Computed values

[r2SCAN shifted to the HSE06 gap] Mg3MoH6 in R-3: calculated absorption threshold measured from the band-gap energy = 0.15 eV, optical absorption edge at 10 μm⁻¹ (direct transitions only) = 1.96 eV, photovoltaic efficiency limit of a 0.5 μm film from direct optical transitions = 22.1 %